Simulation summary

Formula & Space group & System & Functional & Remark & Result \\
\hline
amorphous 63Ta₂O₅·37La₂O₃ & - & - & r2SCAN+rVV10 & a learned potential made the glass & volumetric mass density 7.39 g/cm^3 \\
gamma-Y2Si2O7 & P21/c & Zr on Y's site & r2SCAN with HSE06 band edges & - & unpaired-spin count for q = +1 0.00; unpaired-spin count for q = 0 1; unpaired-spin count for q = -1 2 \\
BaCeCrN₄ & P2₁/m & - & r2SCAN & - & occupation n_3d per Cr atom 4.2; centre of gravity of the occupied Cr 3d states with respect to the top of the valence band -3.13 eV; occupation n_2p per N atom 4.0; centre of gravity of the occupied N 2p states with respect to the top of the valence band -1.97 eV \\
Ga₄NP₂Sb & P3m1 & (112̄0) surface, 7.6 Å film & r2SCAN & - & conduction band minimum below the vacuum level 4.04 eV \\
SrLa2Te2F4 & I4/mmm & - & r2SCAN & - & min. optical phonon freq. at Γ (imag. as negative) 61.80 1/cm \\
moganite-type AlPO4 & P2/c & at 600 K & r2SCAN & - & CV per unit volume 2.69 MJ/(m³ K) \\
yttrium monoaluminate & Pnma & O monovacancy (V_{O}), site 4c at 0.48 0.25 0.58, in the growth that favours it most & r2SCAN with HSE06 band edges & further charges may be stable & defect formation energy ΔHD,q (q = +2, EF = EV) -6.19 eV; defect formation energy ΔHD,q (q = +1, EF = EV) -2.70 eV; defect formation energy ΔHD,q (q = 0, EF = EV) 1.51 eV; defect formation energy ΔHD,q (q = -1, EF = EV) 8.07 eV; defect formation energy ΔHD,q (q = -2, EF = EV) 14.90 eV \\
BaMgAu2 & R-3m & - & HSE06 & without LO-TO splitting & maximum zone-center phonon frequency (no LO-TO splitting) 237 1/cm \\
WNiPd & Cmcm & - & r2SCAN & - & main component Vzz of the EFG tensor at W -1.49 ×10²¹ V/m²; asymmetry parameter of the electric field gradient at W 0.82; main component Vzz of the EFG tensor at Ni -2.80 ×10²¹ V/m²; asymmetry parameter of the electric field gradient at Ni 0.29; Ni quadrupolar coupling constant CQ (absolute value) 11.0 MHz; frequency of the uppermost Ni NQR line 5.56 MHz \\
Hf3SnO8 & P2 & temperature: 300, grain: 20, mass of: Hf, mass: 47.9 & Boltzmann equation in r2SCAN, with Hf's mass set to 47.9 & - & orientationally averaged lattice thermal conductivity κ_lat with boundary scattering in 20 nm grains and the mass of one element changed (r²SCAN-BTE, T = 300 K) 4.85 W/(m·K) \\
Ce8CrS17 & C2/m & - & r2SCAN & - & ΔEf -1.99 eV/atom \\
TiPd₇ & I4/mmm & - & r2SCAN & - & min. optical phonon freq. at Γ (imag. as negative) 104.0 1/cm \\
Cs₃SnBr₇ & P4/mbm & - & r2SCAN+rVV10 & - & convex hull distance ΔE_hull 54 meV/atom; cohesive energy Ec 2.98 eV/atom; crystal density 4.24 g/cm^3; formation enthalpy with spin-orbit coupling -1.511 eV/atom \\
Ba6O5Se & C2/m & - & r2SCAN & - & main component Vzz of the EFG tensor at Se 1.19 ×10²¹ V/m²; asymmetry parameter of the electric field gradient at Se 0.28 \\
Pd2PtTe3Se3 & R3 & - & r2SCAN & - & mean density of states in a window of roughly ±0.4 eV centred on EF 0.388 states/eV per atom; max. Γ phonon freq. (computed cell) 199.7 1/cm; enthalpy of mixing ΔH_mix from the P3m1 end members PdTeSe and PtTeSe 3.473 meV/atom \\
Pr₃CCl₅ & C2/c & - & r2SCAN+rVV10 & - & Pr–C nearest-neighbor distance 2.32 Å; Pr–Cl nearest-neighbor distance 2.81 Å \\
Gd2ZrO5 & Cmcm & at 600 K & r2SCAN & - & κL ∥ a (within one 100 nm grain) 3.8 W/(m·K); b-axis lattice thermal conductivity of a single 100 nm grain 2.4 W/(m·K); grain-interior phonon thermal conductivity parallel to c at 100 nm grain size 3.6 W/(m·K) \\
Ca₂Os₂Ge₂C & C2/m & - & r2SCAN & - & atomic volume 18.2 Å^3/atom \\
SrNi2Pt3 & P6/mmm & - & r2SCAN & - & imaginary dielectric function ε2 (interband only) at 3 eV 9.5; imaginary dielectric function ε2 (interband only) at 5 eV 5.4 \\
TbCrB₄ & Pbam & - & r2SCAN & - & highest spin magnetic moment μ_spin in any atom-centred sphere with 4f moments left out 1.67 Bohr magnetons; stabilization energy of the best altermagnetic state over the best competing magnetic state -208 meV per magnetic atom \\
AgCuAl₂Te₄ & I4̄2m & Cu-on-Ag antisite defect (Cu_{Ag}), in the growth that favours it most & r2SCAN+rVV10 with HSE06 band edges & - & formation energy with the Fermi level at midgap -0.07 eV \\
Fe₄CoGe₂ & R3̄m & - & r2SCAN & - & unscreened Drude ħω_p 5.46 eV; lowest principal unscreened plasma frequency 4.85 eV; −ε′/ε″ (633 nm) 0.07; opaque-surface solar absorptance α_sol 41 %; daylight transmission at 10 nm thickness 23 %; mean imaginary part of the interband dielectric function from 800 to 2500 nm 23 \\
ZrRuRhIn & F4̄3m & - & r2SCAN & - & Ru–In nearest-neighbor distance 2.79 Å; Zr–Rh nearest-neighbor distance 2.79 Å; Zr–Ru nearest-neighbor distance 2.79 Å \\
Fm3̄m Pd (111) on R3̄m MgB₉N (0001) & - & - & r2SCAN+rVV10 & - & closest atomic contact across the interface 2.20 Å; interface dipole Δ 1.04 eV \\